Calculations on MnRh₂Se₂Te₂ (C2/m, monoclinic) with r²SCAN yield a bulk modulus B_0 of 68 GPa. With PET-OMat-S (machine-learned potential), we obtain for CaIrGa3 (I4mm) a bulk modulus B_0 of 62 GPa. Calculations on Al₃LiSr (I4̄m2, tetragonal) with LDA yield a bulk modulus B_0 of 49 GPa. With r²SCAN, we obtain for Rb₂Rh(NO₃)₅·H₂O (P1̄, triclinic) a bulk modulus B_0 of 15 GPa.